AlInScTi (space group I4/mmm) (lattice fixed to that of ZrScInAl) was studied in HSE06, where its lowest optical phonon at the zone centre (negative if imaginary) equals 101.7 cm⁻¹. Within r2SCAN, Fe6Ga6La (space group Immm) is found to have an electrons per atom (filled shells, Ga 4s) of 1.2, a band centre from the Fermi level (filled shells, Ga 4s) of -6.45 eV, an electrons per atom (filled shells, Ga 4p) of 2.3 and a band centre from the Fermi level (filled shells, Ga 4p) of -3.47 eV. Within r2SCAN, AsRhY (space group P-62m) is found to have a mean interband ε2 from 800 to 2500 nm of 16. LiSrCuF6 (space group P312) (+2.25% uniaxial strain along [1-100], other dimensions held) was studied in WC, where its calculated band gap equals 1.2 eV. Within MACE-MPA-0 (machine-learned potential), AlO6TaZr (space group P42nm) is found to have a volume of 11 Å³/atom. Within r2SCAN, Hf2CoPt (space group Cmcm) is found to have a density of 14.5 g/cm³. Within r2SCAN, As5Zn6 (space group R-3c) is found to have an absorption of a small sphere in water (400 to 700 nm) of 5.0 μm²/μm³ and an absorption of a small sphere in water (700 to 1350 nm) of 5.5 μm²/μm³. Ni8P2Sc (space group C2/m) was studied in r2SCAN, where its interband ε2 (3 eV) equals 10 and its interband ε2 (5 eV) equals 6.0.